Computed values

When Mo3Mn (space group P4/mmm) is calculated with r2SCAN, the bulk elastic modulus is 196 GPa.
When RuTa₂V (space group #123) is calculated with r2SCAN, the bulk elastic modulus is 241 GPa.
We ran r2SCAN on InOPr₃ (space group #221) and found that its bulk elastic modulus is 77 GPa.
We ran r2SCAN+rVV10 on C12H12CdN10O2 (space group P21/c) and found that its bulk elastic modulus is 27 GPa.
When O₆Sc₃Zr (space group #11) is calculated with r2SCAN+rVV10, the bulk elastic modulus is 205 GPa.
We ran PET-OMAD-S (machine-learned potential) on CaCd3F8 (space group Pm-3m) and found that its bulk elastic modulus is 102 GPa.
When HgMg₂Se₄Zn (space group #160) is calculated with PET-MAD-S 1.6 (machine-learned potential), the bulk elastic modulus is 49 GPa.
We ran r2SCAN+D4 on Bi₂GeSb₂Te₄ (space group #164) and found that its bulk elastic modulus is 32 GPa.
We ran PET-MAD-S 1.6 (machine-learned potential) on HgPb₂SeSn₃Te₅ (space group #8) and found that its bulk elastic modulus is 36 GPa.
We ran PET-OMAD-S (machine-learned potential) on Hg₃Mg₂S₄Se (space group #160) and found that its bulk elastic modulus is 55 GPa.
When rock-salt ytterbium monoselenide is calculated with BEEF-vdW, the bulk elastic modulus is 43 GPa. In the lab, it shows a bulk modulus of 61 GPa.
We ran r2SCAN+rVV10 on C₆H₁₄ClNO₆ (space group #4) and found that its bulk elastic modulus is 14 GPa.
We ran r2SCAN on Eu₃NbO₆ (space group #14) and found that its bulk elastic modulus is 139 GPa.
When Ca₂HgSn (space group #225) is calculated with r2SCAN, the bulk elastic modulus is 40 GPa.
When GeLa₂Pt₆ (space group #12) is calculated with r2SCAN, the bulk elastic modulus is 158 GPa.
We ran r2SCAN on orthorhombic perovskite CaCrO₃ and found that its bulk elastic modulus is 196 GPa. Experiment gives it a bulk modulus of 189 GPa (perovskite, 298 K, high-pressure x-ray diffraction).
We ran r2SCAN on WFe4Al5 (space group P4/mmm) and found that its bulk elastic modulus is 151 GPa.
When AgLi₂PSSe₃ (space group #8) is calculated with SevenNet-0 (machine-learned potential) (remark: doubtful: it relaxed to a cell whose proportions differ from the given one's by over 8%), the bulk elastic modulus is 19 GPa.
We ran r2SCAN on Sr3MnTi2O9 (space group P-3m1) and found that its bulk elastic modulus is 190 GPa.
When Nb₅Ta₄Ti (space group #123) is calculated with r2SCAN, the bulk elastic modulus is 173 GPa.
We ran r2SCAN on BiSr₅Zn₂ (space group #140) and found that its bulk elastic modulus is 25 GPa.
We ran r2SCAN on Co₄FeMn₃ (space group #166) and found that its bulk elastic modulus is 208 GPa.
We ran r2SCAN+rVV10 on Hg2NpO4 (space group P-1) and found that its bulk elastic modulus is 55 GPa.
When FeNi₉V₂ (space group #71) is calculated with MACE-MPA-0 (machine-learned potential), the bulk elastic modulus is 212 GPa.